{"formula": "C15 CaPd2", "sg": "Fd-3m", "xc": "DFT (r2SCAN)", "V/N [Å³/atom]": 18.8}
{"formula": "hexagonal Ba1 Si3", "sg": "P6_3/mmc, No. 194", "case": "wavelength: 633, thickness: 10", "xc": "PBE, from the optical spectrum", "free-carrier plasma frequency ωp [eV]": 5.90}
{"formula": "tetragonal AgGaTe2 (silver gallium ditelluride)", "sg": "I-42d, No. 122", "xc": "vdW-DF-C09", "calculated Eg^dir [eV]": 0.238, "expt.": "band gap 1.32 eV (chalcopyrite, 300 K)"}
{"formula": "tetragonal Ba1 N2 Si1", "sg": "P4_12_12, No. 92", "xc": "DFT (r2SCAN)", "net magnetization [μB/atom]": 0.00}
{"formula": "CdSiSeTe2", "case": "sheet, two layers, turned 180°, Te over Te", "xc": "rSCAN", "remark": "doubtful", "density of states within about 0.2 eV of the Fermi energy [states/eV per atom]": 0.345}
{"formula": "GaSb (gallium(III) antimonide)", "case": "(110) slab, t ≈ 9 Å, outermost Sb atoms replaced with As", "xc": "DFT-PBE", "calculated Eg^dir [eV]": 0.669}
{"formula": "monoclinic C5 Hf3 Nb3", "sg": "Cm, No. 8", "case": "-2% (100) biaxial strain", "xc": "DFT-PBE", "V/N [Å³/atom]": 12.6}
{"formula": "tetragonal B2 Lu1 Ru2", "sg": "I4/mmm, No. 139", "xc": "DFT (r2SCAN)", "density [g/cc]": 9.34, "cohesive energy of the solid [eV/atom]": 6.38, "N(EF) [per eV per atom]": 0.34}
{"formula": "monoclinic Cd2 Hg2 S1 Se3", "sg": "Pm, No. 6", "xc": "DFT-PBE", "calculated Eg [eV]": 0.00}
{"formula": "orthorhombic Al1 Mg1 Pd1", "sg": "Pnma, No. 62", "xc": "DFT (r2SCAN)", "density [g/cc]": 5.23, "decomposition energy ΔEd (compound minus competing phases) [meV atom⁻¹]": 16, "cohesive energy of the solid [eV/atom]": 3.78, "N(EF) [per eV per atom]": 0.33}
{"formula": "trigonal Na1 Rh1 S2", "sg": "P-3m1, No. 164", "xc": "hybrid DFT (HSE06)", "calculated minimum direct band gap [eV]": 2.30}
{"formula": "TiMnCuBe3", "sg": "R3m", "xc": "DFT (r2SCAN)", "V/N [Å³/atom]": 10.7}
{"formula": "NaTl2CuI4", "sg": "I-42m", "case": "no spin", "xc": "r2SCAN+rVV10", "density [g/cc]": 6.29, "cohesive energy of the solid [eV/atom]": 2.71}
{"formula": "orthorhombic Ca1 Ni5 P3", "sg": "Cmcm, No. 63", "xc": "DFT (r2SCAN)", "V/N [Å³/atom]": 13.0}
{"formula": "hexagonal Cd1 Na1 Pb1", "sg": "P-62m, No. 189", "xc": "DFT (r2SCAN)", "heat of formation [eV/atom]": -0.18}
{"formula": "cubic F2 Hg3 S2", "sg": "I2_13, No. 199", "xc": "r2SCAN+rVV10", "density [g/cc]": 8.83, "decomposition energy ΔEd (compound minus competing phases) [meV atom⁻¹]": -62, "cohesive energy of the solid [eV/atom]": 2.37, "expt.": "density 8.64 g/cm³ (powder, pycnometry)"}
{"formula": "PdSiAs", "sg": "P213", "xc": "DFT (r2SCAN)", "calculated Eg [eV]": 0.00}
{"formula": "rhombohedral Cl6 Re1 Sn1", "sg": "R3, No. 146", "xc": "DFT (r2SCAN)", "calculated minimum direct band gap [eV]": 1.70}
{"formula": "rhombohedral YSF (yttrium sulfofluoride)", "sg": "R-3m, No. 166", "xc": "DFT (r2SCAN)", "density [g/cc]": 3.964, "mean distance to the closest neighbouring atom [Å]": 2.334, "a-axis length [Å]": 4.488, "unit-cell parameter c [Å]": 20.17, "mean distance d_avg of the 4 nearest atoms from the S site [Å]": 2.722, "expt.": "YSF (hexagonal β, P63/mmc): density 3.97 g/cm³ (X-ray density)"}
{"formula": "trigonal Al2 P1 Sb1", "sg": "P3m1, No. 156", "xc": "hybrid DFT (HSE06)", "calculated Eg [eV]": 0.84}
{"formula": "ZrNiB2", "sg": "Pnma", "xc": "DFT (r2SCAN)", "heat of formation [eV/atom]": -0.76}
{"formula": "orthorhombic InSbO4 (indium antimonate)", "sg": "P2_12_12, No. 18", "case": "(011) slab", "xc": "HSE06, with the vacuum from r2SCAN+rVV10", "surface HSE06 ionization potential [eV]": 8.73, "depth of the HSE06 conduction band edge below the vacuum level at the most stable surface [eV]": 6.29}
{"formula": "cubic Cl3 Li1 Ra1", "sg": "Pm-3m, No. 221", "xc": "DFT (r2SCAN)", "V/N [Å³/atom]": 23.9}
{"formula": "defect chalcopyrite HgAl2S4", "xc": "r2SCAN+D3(BJ)", "remark": "doubtful: it includes the strain energy of another functional's geometry", "heat of formation [eV/atom]": -1.06}
{"formula": "tetragonal Fe1 O6 Ru1 Sr2", "sg": "P4/mmm, No. 123", "xc": "DFT (r2SCAN)", "density [g/cc]": 5.95, "decomposition energy ΔEd (compound minus competing phases) [meV atom⁻¹]": 45, "cohesive energy of the solid [eV/atom]": 5.34, "N(EF) [per eV per atom]": 0.17}
{"formula": "cubic La3 Mg1", "sg": "Pm-3m, No. 221", "xc": "linear response in PBEsol", "λ": 1.35}
{"formula": "orthorhombic Ba1 Be4 O5", "sg": "Fmm2, No. 42", "xc": "DFT (r2SCAN)", "net magnetization [μB/atom]": 0.00}
{"formula": "zinc-blende gallium monophosphide", "case": "-0.5% (001) biaxial strain", "xc": "DFT-PBE", "directional harmonic mean hole mass ⟨1/mh*⟩⁻¹ [m₀]": 0.215, "expt.": "unstrained GaP (F-43m): hole mass 0.67 m_e (300 K)"}
{"formula": "tetragonal B1 Li1 O4 Si1", "sg": "I-4, No. 82", "xc": "r2SCAN+rVV10", "density [g/cc]": 2.80, "decomposition energy ΔEd (compound minus competing phases) [meV atom⁻¹]": -11, "cohesive energy of the solid [eV/atom]": 6.26}
{"formula": "trigonal Mn3 Nb6 O11", "sg": "P-3m1, No. 164", "xc": "r2SCAN+U", "remark": "the magnetic order is undecided", "maximum local magnetic moment [μB]": 4.21, "saturation magnetic polarisation Js [T]": 0.00, "energetic preference for ferromagnetism over the lowest-lying alternative ordering [meV per magnetic atom]": -29}
{"formula": "K2PtAs2", "sg": "Cmcm", "xc": "DFT (r2SCAN)", "density [g/cc]": 5.00, "cohesive energy of the solid [eV/atom]": 3.25}
{"formula": "NaCrO2(SO4)", "sg": "Ama2", "xc": "r2SCAN+U", "density [g/cc]": 2.74, "decomposition energy ΔEd (compound minus competing phases) [meV atom⁻¹]": 62}